Calculated properties

* monoclinic Au<sub>3</sub>LaGe<sub>2</sub> (C2/m): r²SCAN electronic density of states N(E<sub>F</sub>) with SO coupling 0.29 per eV per atom
* ZnTe–InAlAs (62.5% In) heterointerface, pseudomorphic on AlP<sub>0.3125</sub>Sb<sub>0.6875</sub>(110): HSE06+SOC (remark: this method failed a lab check: barrier for electrons) CBM of the second layer relative to the first layer -1.121 eV
* high-pressure clinoenstatite (magnesium metasilicate) (C2/c), N incorporated on the O sublattice, Wyckoff position 8f (0.15, 0.44, 0.58), at the chemical potential limit most favorable to the defect: r²SCAN with HSE06 band edges (remark: further charges may be stable) ΔH<sub>f</sub> (E<sub>F</sub> = E<sub>VBM</sub> + E<sub>g</sub>/2) 1.32 eV
* tetragonal Zr<sub>2</sub>BiO<sub>2</sub> (I4/mmm): r²SCAN magnitude of C<sub>Q</sub>(Zr) 6.27 MHz, highest ν<sub>NQR</sub>(Zr) 1.88 MHz, zz component of the O electric-field-gradient tensor in its principal axis system 1.44 ×10²¹ V/m², asymmetry parameter η of the O EFG tensor 0.00, magnitude of C<sub>Q</sub>(O) 0.894 MHz, highest ν<sub>NQR</sub>(O) 0.268 MHz
* tetragonal Np<sub>2</sub>O<sub>2</sub>BrCl (P4mm): r²SCAN Np-projected spin moment magnitude from a calculation with spin-orbit coupling 3.23 μ_B, total spin moment (SOC included) 7.76 μB per formula unit
* rhombohedral YInB<sub>2</sub>O<sub>6</sub> (R-3): HSE06 net magnetization 0.00 μ_B/atom
* tetragonal ScGe<sub>2</sub>TaO<sub>8</sub> (I-4): r²SCAN (remark: doubtful: two programs disagree under PBEsol) direction-averaged lattice contribution to the thermal conductivity at 300 K 8.199 W m-1 K-1, κ<sub>lat</sub> ⊥ c at 300 K 9.239 W m-1 K-1, κ<sub>L</sub> along the c axis at 300 K 6.119 W m-1 K-1, κ<sub>l</sub>,avg (300 K, no isotope scattering) 8.258 W m-1 K-1
* orthorhombic Nb<sub>2</sub>ZrSb (Cmcm): r²SCAN bare Drude plasma energy 3.40 eV, lowest principal unscreened plasma frequency 2.40 eV, lowest plasmon frequency 19.23 eV, solar absorptance of an opaque sample 42 %, luminous transmittance T<sub>lum</sub> for a 10 nm thin film 22 %, width of the hyperbolic region 0.00 eV
* GeS (P4/nmm): r²SCAN+rVV10 theoretical E<sub>g</sub> (monolayer) 1.55 eV
* orthorhombic Zr<sub>4</sub>CN (101) (Imma), top layer a half-occupied layer of C, then 4 Zr: r²SCAN WF 4.43 eV
* Sn<sub>26.6</sub>Ga<sub>4.6</sub>Zn<sub>4.3</sub>O<sub>64.5</sub> glass: r²SCAN+rVV10 (remark: a learned potential made the glass) density 6.34 g/cm^3
* La4YSn3 (I4/mcm): r²SCAN saturation magnetization 0.078 T, spin polarisation at the Fermi level 54 %
* monoclinic AlAuCsF<sub>6</sub> (C2): PBEsol+D3 density of states within about 0.2 eV of the Fermi energy 0.607 states/eV per atom
* Cu2ZnSiTeS3 (Cm), Ni on Zn's site: DD-RSH-CAM (0/-) charge transition level above the VBM 1.96 eV, (0/-) charge transition level below the CBM 0.20 eV
* Sc3AlO (P63/mmc): r²SCAN saturation magnetization 0.16 T, spin polarisation at the Fermi level -19 %
* monoclinic IGZO (InGaZnO<sub>4</sub>) (P2/m), pair made of Ga on the Zn site and Hf incorporated on the In sublattice, atomically ordered alloy: PBE0 binding energy E<sub>b</sub> (energy cost of separating the pair) for Ga<sub>Zn</sub> (q = +1) + Hf<sub>In</sub> (q = +1) ⇌ (Ga<sub>Zn</sub>-Hf<sub>In</sub>) (q = +2) -0.23 eV
* monoclinic C<sub>8</sub>H<sub>16</sub>CuIN<sub>4</sub>S<sub>2</sub> (C2/c): r²SCAN+rVV10 shifted to the HSE06 gap refractive index n at 10° from [100] (λ = 589 nm) 1.68, refractive index along the b axis at 589 nm 1.87, 589 nm refractive index for polarization 29° off the c-axis 1.96
* rhombohedral Ge<sub>3</sub>AsO<sub>4</sub>F<sub>3</sub> (R3): r²SCAN average electron effective mass 1.46 m_e
* trigonal AlGeSe<sub>3</sub> (P-31m), T = 300 K: r²SCAN+rVV10 ω at 50% κ<sub>ph</sub> accumulation (100 nm grains) 54 cm⁻¹, ω at 90% κ<sub>ph</sub> accumulation (100 nm grains) 102 cm⁻¹
* monoclinic Al<sub>2</sub>Cu<sub>4</sub>Ca<sub>3</sub> (C2/m): r²SCAN luminous transmittance T<sub>lum</sub> for a 10 nm thin film 38 %, width of the hyperbolic region 0.00 eV, ⟨ε<sub>2</sub>^inter⟩ (800–2500 nm) 38
* Ba6Au3P (P21/c): r²SCAN worst-axis resistivity scaling figure of merit ρ<sub>0</sub> × λ 95.8 ×10⁻¹⁶ Ω m²
* tetragonal WRu<sub>2</sub>O<sub>6</sub> (P-42<sub>1</sub>m), double counting: fixed, bands: r2scan, kelvin: 600: r²SCAN+DMFT at 600 K with a fixed double counting, paramagnetic paramagnetic DMFT band gap 0.0 eV, largest long-time local moment (z component, paramagnetic DMFT) 0.60 μ_B, highest DMFT-calculated instantaneous local moment along the quantization axis 1.44 μ_B
* monoclinic URb<sub>2</sub>I<sub>4</sub>F<sub>2</sub> (C2/m): r²SCAN+U shifted to the HSE06 gap 589 nm refractive index for polarization 43° off the c-axis 1.71, refractive index n at 42° from [100] (λ = 589 nm) 1.83, refractive index along the b axis at 589 nm 1.85
* rhombohedral BeLiP (R-3m): PBEsol+D3(BJ) bulk modulus K 76 GPa
* δ-NbN (100)/cubic AlAs (110) stack: r²SCAN+rVV10 with HSE06 band edges (remark: this method failed a lab check: a barrier's change between two metals on one substrate) Φ<sub>Bn</sub> 0.87 eV, Φ<sub>Bp</sub> 1.11 eV
* orthorhombic W<sub>2</sub>HfO<sub>6</sub> (Pbcn): r²SCAN ΔE<sub>f</sub> -2.62 eV/atom
* NaCu2NpCl8 (P-1): r²SCAN+rVV10 saturation magnetization 0.078 T
* monoclinic Sc<sub>2</sub>Br<sub>2</sub>Cl (C2/m): r²SCAN+rVV10 shifted to the HSE06 gap 589 nm refractive index for polarization 40° off the c-axis 1.44, refractive index along the b axis at 589 nm 1.82, refractive index n at 22° from [100] (λ = 589 nm) 2.01
* NbBr2Cl2 (Immm): r²SCAN+rVV10 net magnetization 0.00 μ_B/atom
* SrCa2Pt9 (C2/m), Hf substituting for Ca, 1 in 6: PET-MAD-S 1.6 (machine-learned potential) energy of substitution 0.54 eV
* orthorhombic AgLiK<sub>2</sub>Cl<sub>4</sub> (Imma): r²SCAN+rVV10 E above hull 51 meV atom⁻¹, E<sub>coh</sub> 3.28 eV/atom, density 2.90 g/cm^3
* Rb2AuBi (Cmcm): r²SCAN+rVV10 ΔE<sub>f</sub> -0.48 eV/atom